Th6InAlC2 [Fm-3m] was studied in r²SCAN, where its conventional cell volume equals 1044 Å³, its number of formula units Z equals 4 and its volume per atom equals 26.09 Å³.
Within PBE+D3, zinc blende CdS is found to have a conventional cell volume of 202.6 Å³ and a number of atoms in the cell of 8.
CaFe4(AsO4)2(SO4)4 [P1] was studied in r2SCAN+rVV10, where its conventional cell volume (Z = 1) equals 446.6 Å³.
MgLi2TiSe4 [I-4] was studied in GGA-PBEsol, where its conventional cell volume (Z = 2) equals 390.8 Å³.
Within r²SCAN, RuSi [P4/nmm] is found to have a conventional cell volume (Z = 2) of 52.78 Å³ and a volume per atom of 13.19 Å³.
Within GGA-PBEsol, Ga2Al3As3Sb2 [R3m] is found to have a conventional cell volume (hexagonal axes) of 760.5 Å³ and a number of atoms in the cell of 30.
Within r²SCAN, BaTi2PdAs4 [Pbcm] is found to have a conventional cell volume (Z = 8) of 1402 Å³ and a volume per atom of 21.90 Å³.
Within r²SCAN, Co2Rh9Zn [P4/mmm] is found to have a conventional cell volume (Z = 1) of 160.6 Å³.